Within r²SCAN with HSE06 band edges, a Va_O center in Mg2ZnO3 (space group No. 36) (on the 4a site, fractional coordinates 0, 0.33, 0.89) (remark: further charges may be stable) is found to have a full width at half maximum of the emission band at 300 K for hole capture at charge 0 of 0.62 eV.
LaY4Te6 (space group No. 63) was studied in r²SCAN+rVV10, where its EFG Vzz (La) equals 11.7 ×10²¹ V/m², its quadrupole asymmetry parameter for lanthanum equals 0.82, its absolute value of the nuclear quadrupole coupling constant of lanthanum equals 58.1 MHz and its highest NQR transition frequency for La equals 11.6 MHz.